Computed values

Compound & Functional & Remark & Vibrational contribution to the entropy at 300 K [k_B per atom] & E$_{ZPE}$ [meV atom⁻¹] \\
\hline
non-crystalline Ge$_{49}$Sb$_{18}$Se$_{33}$ & r²SCAN+rVV10 & a learned potential made the glass & 4.82 & 26.1 \\
a-B$_{12}$Fe$_{78}$Nb$_{10}$ & r²SCAN & a learned potential made the glass & 3.31 & 43.1 \\
a-C$_{5}$Co$_{72}$Nb$_{6}$P$_{17}$ & r²SCAN & a learned potential made the glass & 3.27 & 43.3 \\
a-Cu$_{59}$Zr$_{41}$ & r²SCAN & a learned potential made the glass & 4.41 & 27.4 \\
non-crystalline Si$_{0.68}$Al$_{0.21}$B$_{0.11}$O$_{1.84}$ & r²SCAN+rVV10 & a learned potential made the glass & 1.68 & 105 \\
non-crystalline Ti$_{0.65}$Hf$_{0.35}$O$_{2}$ & r²SCAN+rVV10 & a learned potential made the glass & 2.16 & 72.7 \\
amorphous Ge24Si16Sb15Te45 & r²SCAN+rVV10 & a learned potential made the glass & 5.10 & 26.5 \\
non-crystalline La$_{0.53}$Al$_{0.31}$Ti$_{0.16}$O$_{1.58}$ & r²SCAN+rVV10 & a learned potential made the glass & 2.56 & 66.6 \\
non-crystalline Sb$_{23}$Sn$_{9}$Te$_{68}$ & r²SCAN+rVV10 & a learned potential made the glass & 6.17 & 16.2 \\
non-crystalline Si$_{0.62}$P$_{0.2}$Zn$_{0.18}$O$_{1.92}$ & r²SCAN+rVV10 & a learned potential made the glass & 1.90 & 99.5 \\
non-crystalline Ge$_{0.5}$Te$_{0.5}$ & r²SCAN+rVV10 & a learned potential made the glass & 5.44 & 21.2 \\
non-crystalline As$_{25}$Ge$_{30}$Se$_{45}$ & r²SCAN+rVV10 & a learned potential made the glass & 4.68 & 28.2 \\
non-crystalline Sn$_{0.38}$Ga$_{0.32}$In$_{0.3}$O$_{1.69}$ & r²SCAN+rVV10 & a learned potential made the glass & 2.43 & 67.2 \\
42.9Al$_2$O$_3$·47.1MgO·10SiO$_2$ glass & r²SCAN+rVV10 & a learned potential made the glass & 1.70 & 87.4 \\
non-crystalline As$_{22}$Ge$_{40}$Se$_{38}$ & r²SCAN+rVV10 & a learned potential made the glass & 4.63 & 27.9 \\
amorphous Zr50Bi30Ti20 oxide & r²SCAN+rVV10 & a learned potential made the glass & 2.59 & 63.9 \\
amorphous Co82B18 & r²SCAN & a learned potential made the glass & 3.10 & 47.2 \\
non-crystalline Al$_{0.78}$Si$_{0.22}$O$_{x}$N$_{y}$ (N/(N+O) = 0.5) & r²SCAN+rVV10 & a learned potential made the glass & 1.44 & 96.9 \\
non-crystalline Ge$_{6}$S$_{50}$Te$_{44}$ & r²SCAN+rVV10 & a learned potential made the glass & 4.88 & 30.0 \\
non-crystalline As$_{5}$S$_{35}$Si$_{10}$Te$_{50}$ & r²SCAN+rVV10 & a learned potential made the glass; the alloy has partly unmixed & 4.88 & 32.2 \\
non-crystalline Ge$_{13}$Sb$_{9}$Se$_{7}$Te$_{71}$ & r²SCAN+rVV10 & a learned potential made the glass & 5.92 & 18.8 \\
non-crystalline Ta$_{0.42}$Ti$_{0.27}$Zr$_{0.21}$Hf$_{0.1}$O$_{2.21}$ & r²SCAN+rVV10 & a learned potential made the glass & 2.30 & 71.9 \\
a-Al$_{45}$Ca$_{55}$ & r²SCAN & a learned potential made the glass & 4.22 & 29.9 \\
amorphous In36Al26Ga24Sn14 oxide & r²SCAN+rVV10 & a learned potential made the glass & 2.27 & 72.0 \\
amorphous Si oxynitride with 76% N & r²SCAN+rVV10 & a learned potential made the glass & 1.25 & 111 \\
non-crystalline As$_{9}$Ge$_{43}$Se$_{23}$Te$_{25}$ & r²SCAN+rVV10 & a learned potential made the glass & 5.04 & 24.7 \\
non-crystalline As$_{7}$Sb$_{10}$Se$_{58}$Si$_{25}$ & r²SCAN+rVV10 & a learned potential made the glass & 4.45 & 35.4 \\
non-crystalline In$_{0.8}$Hf$_{0.2}$O$_{1.6}$ & r²SCAN+rVV10 & a learned potential made the glass & 2.69 & 61.0 \\
non-crystalline Zn$_{0.51}$Ga$_{0.49}$O$_{1.245}$ & r²SCAN+rVV10 & a learned potential made the glass & 2.59 & 64.9 \\
non-crystalline Zr$_{0.48}$Al$_{0.31}$Hf$_{0.21}$O$_{x}$N$_{y}$ (N/(N+O) = 0.29) & r²SCAN+rVV10 & a learned potential made the glass & 2.12 & 74.5 \\
non-crystalline Si$_{0.69}$B$_{0.31}$O$_{x}$N$_{y}$ (N/(N+O) = 0.34) & r²SCAN+rVV10 & a learned potential made the glass; the cells have voids & 1.46 & 115 \\
amorphous Si65N25H10 at 2.596 g/cm³ & r²SCAN+rVV10 & a learned potential made the glass & 1.72 & 97.4 \\